compound  space group  method  result
ScRuGe  P-62m  rSCAN  conventional cell volume 144.8 Å³; number of formula units Z 3
2H-TaS2  -  rVV10  conventional cell volume 118.4 Å³; number of formula units Z 2
Li2CdBr4  P-42m  r²SCAN  conventional cell volume (Z = 1) 203.7 Å³
CoNi3Si2  P-6m2  r²SCAN  conventional cell volume (6 atoms) 63.55 Å³
Ca4Zr3O10  I4/mmm  rigid-ion Morse (force field)  conventional cell volume 484.4 Å³; number of atoms in the cell 34; volume per atom 14.25 Å³
V2PdAsS4  P312  PET-MAD-S 1.6 (machine-learned potential)  conventional cell volume 396.1 Å³; number of formula units Z 3
CoGe2  I4/mcm  PBEsol  conventional cell volume 162.5 Å³; number of formula units Z 4; volume per atom 13.54 Å³
HgGa4As4S  R3m  r²SCAN+rVV10  conventional cell volume (hexagonal axes) 690.3 Å³; number of atoms in the cell 30; volume per atom 23.01 Å³
Ba2SO  Pnnm  r²SCAN  conventional cell volume 218.9 Å³; number of atoms in the cell 8; volume per atom 27.36 Å³
Au3Cu7  C2/m  MACE-MPA-0 (machine-learned potential)  conventional cell volume 278.7 Å³; number of formula units Z 2; volume per atom 13.94 Å³
PaIr3B2  P6/mmm  r²SCAN  conventional cell volume 81.36 Å³; number of atoms in the cell 6; volume per atom 13.56 Å³
IrNi4  I4/m  HSE06  conventional cell volume 119.2 Å³; number of atoms in the cell 10
LaMgSn  Pnma  r²SCAN  conventional cell volume (12 atoms) 340.8 Å³
SbBN2  Pmma  rev-vdW-DF2  conventional cell volume 102.1 Å³; number of formula units Z 2
Nb4AlC2  R-3m  PBEsol  conventional cell volume (hexagonal axes, Z = 3) 298.9 Å³
NaIrS2  P-3m1  r²SCAN  conventional cell volume 71.79 Å³; number of formula units Z 1; volume per atom 17.95 Å³
ScPd2AgGa2  P-3m1  r²SCAN  conventional cell volume 98.14 Å³; number of formula units Z 1
LaThP2  P4/mmm  PBEsol  conventional cell volume 101.4 Å³; number of formula units Z 1; volume per atom 25.36 Å³
VCoGe  P6_3/mmc  PET-OMAD-S (machine-learned potential)  conventional cell volume (6 atoms) 72.43 Å³; volume per atom 12.07 Å³
CsNaLaF5  C2/c  r²SCAN  conventional cell volume 739.8 Å³; number of atoms in the cell 32
CdPb2Sn3Te5Se  Cm  r²SCAN  conventional cell volume (Z = 2) 773.3 Å³
CaLaMgTaO6  P2_1  r²SCAN  conventional cell volume 246.8 Å³; number of atoms in the cell 20
TaMoSe4  Cm  rVV10  conventional cell volume 527.9 Å³; number of formula units Z 4
Ti5TaIr2  P-4m2  TM  conventional cell volume (Z = 1) 125.6 Å³